Simulation summary

Calculations on Ni7PtSi8 [P-1, triclinic] with DFT (r2SCAN) (remark: without LO-TO splitting) yield a highest optical phonon frequency at Γ of 430 cm^-1. With DFT (r2SCAN), we obtain for RbNaPtP2 [Cmcm] a Na NQCC (absolute value) of 2.44 MHz, a Na NQR frequency ν_NQR (highest line) of 1.24 MHz, a main component Vzz of the EFG tensor at P of 4.21 ×10²¹ V/m² and a (Vxx − Vyy)/Vzz at the P site of 0.70.